formula & space group & experimental value & method & result \\
\hline
UAs (uranium arsenide) & Pm$\bar{3}$m & UAs (Fm-3m): cohesive energy = 1046 kJ/mol (heats of formation), Sommerfeld coefficient = 53 mJ/(mol K²) (uncertain, no data below 5 K, specific heat), formation enthalpy = -234.3 kJ/mol, or -1.2142 eV/atom (298 K); UAs (face-centred cubic, Fm-3m): density = 10.77 g/cm³ & DFT-r2SCAN & distance to the convex hull 259 meV/atom; atomization energy per atom 5.11 eV per atom; N(E$_F$) 0.22 per eV per atom; bare electronic specific heat coefficient γ 1.02 mJ/(mol K²); D$_{calc}$ 11.71 g/cm3; formation enthalpy with spin-orbit coupling -0.940 eV per atom \\
Sr$_6$InAl$_2$ & Immm & - & DFT-r2SCAN & distance to the convex hull 59 meV/atom; atomization energy per atom 2.47 eV per atom; N(E$_F$) 0.63 per eV per atom; bare electronic specific heat coefficient γ 13.41 mJ/(mol K²); D$_{calc}$ 3.24 g/cm3 \\
Sr5Sn2Bi6 & Pbam & - & r²SCAN+rVV10 & distance to the convex hull 0.0 meV/atom; atomization energy per atom 3.26 eV per atom; N(E$_F$) 0.04 per eV per atom; bare electronic specific heat coefficient γ 1.2 mJ/(mol K²); D$_{calc}$ 6.83 g/cm3; formation enthalpy with spin-orbit coupling -0.801 eV per atom \\
YRh2PdB & P4/mmm & - & DFT-r2SCAN & distance to the convex hull 0.0 meV/atom; atomization energy per atom 5.89 eV per atom; N(E$_F$) 0.05 per eV per atom; bare electronic specific heat coefficient γ 0.60 mJ/(mol K²); D$_{calc}$ 9.23 g/cm3 \\